First-principles data

formula	space group	system	method	remark	result
perovskite SrHfS3	-	self-trapped hole (STH)	r²SCAN	no self-trapped carrier was found	energy gain upon self-trapping 0.00 eV
Te2SeO7	Pmn21	self-trapped electron	r2SCAN+rVV10	-	energy gain upon self-trapping 1.56 eV; Ec − Et 3.67 eV; lattice deformation energy 2.11 eV; barrier height for site-to-site hopping 1.06 eV
rock-salt SrTe	Fm-3m	self-trapped electron	r2SCAN+rVV10	no self-trapped carrier was found	energy gain upon self-trapping 0.00 eV